DFT results

GFN1-xTB (tight binding) gives rock-salt indium mononitride (Fm-3m, no. 225) a volume of the conventional unit cell of 114.8 Å³ and a number of atoms in the cell of 8.

HSE06 gives K6Mg3As4S14 (I213, no. 199) a volume of the conventional unit cell of 3002 Å³ and a number of atoms in the cell of 108.

r2SCAN predicts that CeAu4Cd2 (I4/mmm, no. 139) has a volume of the conventional unit cell of 287.4 Å³ and a number of formula units Z of 2.

HSE06+D3 predicts that BiCuSeBr2 (Pnma) has a volume of the conventional unit cell (Z = 4) of 481.4 Å³.

SCAN gives Ca2LaInSe4 (P2/m, no. 10) a volume of the conventional unit cell (Z = 1) of 227.8 Å³.

GFN1-xTB (tight binding) predicts that TiPt3S6Se2 (P3m1, no. 156) (remark: doubtful: it relaxed to a cell whose proportions differ from the given one's by over 8%) has a volume of the conventional unit cell of 205.2 Å³ and a number of atoms in the cell of 12.

LDA gives HfGa2-type TiAl2 a volume of the conventional unit cell (24 atoms) of 362.4 Å³ and a volume per atom of 15.10 Å³.

PBEsol predicts that MgGa2Al (Pnma, no. 62) has a volume of the conventional unit cell of 288.0 Å³ and a number of atoms in the cell of 16.

HISS predicts that Co2NiPtAl4 (Pmm2, no. 25) (remark: doubtful) has a volume of the conventional unit cell of 99.85 Å³ and a number of formula units Z of 1.

r2SCAN+rVV10 predicts that Ag8AuTe6 (R-3, no. 148) has a volume of the conventional unit cell (hexagonal axes, 45 atoms) of 1084 Å³ and a volume per atom of 24.08 Å³.

PBE predicts that HfTa3N4 (P4/mmm, no. 123) has a volume of the conventional unit cell of 87.98 Å³ and a number of formula units Z of 1.

r2SCAN+U predicts that AcVO4 (P21/c, no. 14) has a volume of the conventional unit cell (24 atoms) of 358.6 Å³.

r2SCAN gives YZnAsO (P4/nmm, no. 129) a volume of the conventional unit cell (8 atoms) of 137.8 Å³.

MACE-MPA-0+D3(BJ) (machine-learned potential) predicts that InGa2N3 (P3m1, no. 156) has a volume of the conventional unit cell (12 atoms) of 153.4 Å³ and a volume per atom of 12.79 Å³.

r2SCAN predicts that HgZnO2 (Cmmm, no. 65) has a volume of the conventional unit cell of 243.9 Å³ and a number of formula units Z of 4.

r2SCAN gives aluminium tetraoxycarbide (Al4CO4) (Cmc21, no. 36) a volume of the conventional unit cell (36 atoms) of 445.7 Å³.